Q: What does r2SCAN give for Ag₂Au₂Sb (space group #127)?
A: The permittivity at 633 nm (ε1) is -18 and the permittivity at 633 nm (ε2) is 18.

Q: What does HSE06 give for a vacant Ga site (Va_Ga) in BiIn₂GaS₆ (space group #11) (remark: further charges may be stable)?
A: The transition level above valence band (+3/+1) is 1.02 eV, the transition level below conduction band (+3/+1) is 1.70 eV, the transition level above valence band (+1/-1) is 1.49 eV, the transition level below conduction band (+1/-1) is 1.23 eV, the transition level above valence band (-1/-3) is 1.66 eV and the transition level below conduction band (-1/-3) is 1.06 eV.

Task: estimate the HSE06 result for PdCo2InSb (space group P3m1).
Answer: volume 16 Å³ per atom

Q: What does r2SCANh give for Li₂MgHgN₂ (space group #160)?
A: The theoretical smallest direct gap is 0.393 eV.

Q: What does RPA give for α-VIr (space group Cmmm) (on the r2SCAN structure)?
A: The energy of formation is -0.6 eV per atom.

Task: estimate the r2SCAN result for Sc₆ZrS₈ (space group #225) (remark: metallic, and in good metals electrons carry most of the heat).
Answer: bulk over shear modulus 1.62, longitudinal sound speed 6.88 km/s, transverse sound speed 4.01 km/s, mean sound speed 4.45 km/s, Debye temperature 500 K and minimum lattice thermal conductivity 1.2 W/(m K)

Task: estimate the r2SCAN+rVV10 result for a (011̄8) slab of CsRb₂TlAt₄ (space group #166).
Answer: surface energy 0.1 J/m²

Q: What does r2SCAN give for Sr₂Pd₄GaSi₃ (space group #115)?
A: The energy of formation is -0.7 eV per atom.